1. CaTaAsO6 (P-31c), at 300 kelvin: DFT-r2SCAN third-order anharmonic force in classically sampled thermal configurations as a percent of the harmonic force 13, percentage contribution of four-phonon processes to the scattering of heat-carrying phonons 5, wave-like tunneling share of κL in percent 5
2. Al0.62Y0.15Zr0.13La0.1O1.56 glass: r2SCAN+rVV10 (remark: a learned potential made the glass) vibrational specific heat (harmonic, T = 100 K) 0.202 J/(g K), vibrational specific heat (harmonic, T = 150 K) 0.320 J/(g K), vibrational specific heat (harmonic, T = 200 K) 0.417 J/(g K), vibrational specific heat (harmonic, T = 250 K) 0.494 J/(g K), vibrational specific heat (harmonic, T = 300 K) 0.553 J/(g K), vibrational specific heat (harmonic, T = 400 K) 0.633 J/(g K)
3. CaMnCl6 (R-3): DFT-PBEsol (remark: without LO-TO splitting) highest optical phonon frequency at Γ 321 cm^-1
4. SnGe5Si2 (Cmm2): DFT (LDA) (remark: without LO-TO splitting) highest optical phonon frequency at Γ 388 cm^-1
5. Y3RuAl3Sn2 (P-62m): DFT-r2SCAN bare Drude plasma energy 1.67 eV, lowest bulk plasmon energy 14.56 eV, solar absorptance at zero transmittance 51 %, visible light transmittance of a 10 nm film 25 %, width of the energy range where the principal components of Re ε differ in sign 0.00 eV, average interband ε₂ between 800 and 2500 nm 22
6. SrCa2MgAg4 (R-3m): DFT-r2SCAN ε2^inter(3 eV) 2.7, ε2^inter(5 eV) 3.2
7. platinum sesquisulfide (R-3m): HSE06 + SOC Seebeck coefficient S of the undoped material at 300 K 5 uV/K, Seebeck coefficient S of the undoped material at 600 K 10 uV/K, Seebeck coefficient S of the undoped material at 900 K 15 uV/K
8. TiW6Al (R-3m): DFT-HSE06 density of electronic states g(E) within roughly 0.2 eV on either side of the Fermi level 0.605 states/eV per atom, Voigt–Reuss–Hill shear modulus 95.42 GPa, modulus of elasticity (Hill average) 255.8 GPa, elastic stiffness constant C11 417.5 GPa, elastic stiffness constant C12 212.7 GPa, elastic stiffness constant C13 172.6 GPa
9. I-42m Cu2HgSiTe4(110) on Pmc21 ScAlN2(110) [wurtzite (10-10)]: r2SCAN+rVV10 work of separation W_sep 0.91 J/m2, shortest interatomic distance across the interface 1.89 Å, dipole potential step across the interface 1.09 eV
10. Cs2Y2PaSe6 (C2/m), at 300 kelvin: r2SCAN+rVV10 phononic part of the thermal conductivity 1.5 W/m·K, κL (isotopically pure) 1.5 W/m·K, κ_lat (grain size 100 nm) 1.1 W/m·K, lattice thermal diffusivity 1.3 mm²/s, heat capacity at constant volume (Cv) 1.15 MJ/(m³ K), heat-capacity-weighted relative anharmonic linewidth (% of phonon frequency) 1.7
11. Hf0.59La0.32Sr0.09O1.75 glass: r2SCAN+rVV10 (remark: a learned potential made the glass) average BEC of Hf 4.76 e, average BEC of La 4.19 e, average BEC of O -2.50 e, average BEC of Sr 2.57 e
12. WRu3FeSi5 (P4mm): DFT-r2SCAN formation enthalpy -0.36 eV per atom
13. ZrNbAs (I4/mmm), -1.6% (001) biaxial strain: DFT-r2SCAN ε⊥ (normal to the (001) plane) 1.221 %
14. LuNbO3 (Pnma): DFT-r2SCAN magnetic moment 0.00 μB per atom
15. Y3SnN (Cmcm): DFT-r2SCAN zz component of the Sn electric-field-gradient tensor in its principal axis system 19.2 ×10²¹ V/m²
16. tellurium (P-3m1): DFT-r2SCAN formation enthalpy 0.09 eV per atom; vs experiment: Te (amorphous): formation enthalpy = 2.7 kcal/mol, or 0.117 eV/atom (298 K, relative to crystalline Te)
17. Ag2HgSnTe3S (Cm): r2SCAN+rVV10 shifted to the HSE06 gap static index of refraction (electronic only) 3.39, ε_inf 11.5, refractive index n (λ = 589 nm) 3.17, long-wavelength birefringence 0.265, birefringence Δn at 589 nm 0.498, direct absorption edge (α = 1 μm⁻¹) 0.58 eV
18. Ba2ZrS4 (I4/mmm), Zr vacancy: r2SCAN+rVV10 with HSE06 band edges (remark: The perfect crystal gains by a distortion that a defect or a carrier set off in another calculation, so it is probably unstable at 0 K, and these numbers are for the undistorted form) (2+/0) thermodynamic transition level above the valence band edge 1.08 eV, (2+/0) thermodynamic transition level below the conduction band edge 0.27 eV
19. ZrPdCuSi2 (I-4m2), dilute substitutional B impurity at the Si site: DFT-r2SCAN solution enthalpy at the solid solubility limit 1.20 eV, volume difference relative to the pure host -8.5 Å³ per solute atom
20. Nb2VAu (P4/mmm): DFT-r2SCAN shear elastic modulus 36.0 GPa, Young's modulus 102 GPa, negative ratio of transverse to axial strain 0.41, theoretical density 10.8 g/cc, hydrostatic bulk modulus 185 GPa, universal anisotropy index (5G_V/GR + KV/KR − 6) 0.49
21. RhAsS (010) surface (Pca21), S-terminated, with Rh beneath, from the bulk band edges: DFT-r2SCAN E_vac − E_VBM 5.86 eV
22. La2AgAu4Ge3 (P-4m2): DFT-r2SCAN 400–700 nm absorption cross section per volume of a sphere in water in the small-particle limit 17 μm²/μm³, 700–1350 nm absorption cross section per volume of a sphere in water in the small-particle limit 6.2 μm²/μm³
23. tetragonal ZnGeAs2(100)/cubic AlP(100) junction, lattice match 2: r2SCAN+rVV10 shortest interatomic distance across the interface 2.31 Å
24. Sr (Fm-3m): RPBE magnetic moment 0.08 μB per atom
25. Y8Co5 (P21/c): DFT-r2SCAN yttrium 4d density of states at the Fermi energy per eV per yttrium atom 0.71, cobalt 3d density of states at the Fermi energy per eV per cobalt atom 0.52
26. ThRh2 (P63/mmc), holes: r2SCAN + SOC (remark: The undoped crystal's own electrons and holes change the coefficient by 10 μV/K or more up to 10²¹ per cm³ at 300 K, up to 10²¹ at 600 K and up to 10²¹ at 900 K, and the second set's often at heavier doping and lower temperature too. Those values, of which some even have their sign reversed, hang on the overlap, and on giving electrons and holes the same relaxation time. HSE06 gives these bands no gap) thermoelectric power (TEP) at 600 K with doping of 1e+18 per cubic centimetre -5 uV/K, thermoelectric power (TEP) at 600 K with doping of 1e+19 per cubic centimetre -5 uV/K, thermoelectric power (TEP) at 600 K with doping of 1e+20 per cubic centimetre -3 uV/K, thermoelectric power (TEP) at 600 K with doping of 1e+21 per cubic centimetre 12 uV/K
27. Na8As2Se (C2/m): r2SCAN+rVV10 vibrational Helmholtz energy A_vib at 50 K 25 meV per atom, vibrational Helmholtz energy A_vib at 100 K 20 meV per atom, vibrational Helmholtz energy A_vib at 200 K -4 meV per atom, vibrational Helmholtz energy A_vib at 298 K -38 meV per atom, vibrational Helmholtz energy A_vib at 600 K -188 meV per atom, vibrational Helmholtz energy A_vib at 1000 K -446 meV per atom
28. CaYbSbI (R3m): r2SCAN+rVV10 bare Drude plasma energy 0.41 eV, lowest bulk plasmon energy 13.82 eV, solar absorptance at zero transmittance 75 %, visible light transmittance of a 10 nm film 60 %, width of the energy range where the principal components of Re ε differ in sign 0.00 eV, average interband ε₂ between 800 and 2500 nm 3.1
29. BaCaAu2Ge2 (P-3m1): DFT-r2SCAN ε2^inter(0.5 eV) 22, ε2^inter(0.75 eV) 20, ε2^inter(1 eV) 15, ε2^inter(1.25 eV) 19, ε2^inter(1.5 eV) 14, ε2^inter(2 eV) 14
30. Ti3V2As3 (P63/mcm): DFT-r2SCAN magnetization 0.049 T, Fermi-level spin polarization -4 %
31. LiTiPd2 (221) surface (Fm-3m): DFT-r2SCAN surface energy per unit area 1.46 J/m2
32. tungsten diselenide (R3m): PBEsol, with HSE06's band energies share of electron resistivity from LA and TA phonon scattering (nearest 5%) 45 %, electron transport relaxation time τe 320 fs, best-axis electron mobility from a full-matrix-element calculation 1600 cm²/Vs, magnitude of the Seebeck coefficient at an electron concentration of 10¹⁸ cm⁻³ in that model 420 uV/K, DOS effective mass m*d of electrons with HSE06 band energies 0.89 m₀, acoustic-phonon share of the inverse hole mobility 1/μh (nearest 5%) 60 %